Simulation summary

## tetragonal KNa$_{2}$NiO$_{2}$ [I4/mmm]
DFT (r2SCAN) results
net magnetic moment μ: 0.00 μB/atom

## monoclinic V$_{3}$InGa$_{2}$O$_{9}$ [P2$_{1}$]
DFT (r2SCAN) results
net magnetic moment μ: 0.40 μB/atom

## tetragonal NiAs$_{2}$O$_{4}$ [P4$_{2}$/mbc]
r2SCAN+U results
net magnetic moment μ: 0.00 μB/atom

## marcasite FeTe$_{2}$ [Pnnm]
hybrid DFT (HSE06) results
net magnetic moment μ: 0.00 μB/atom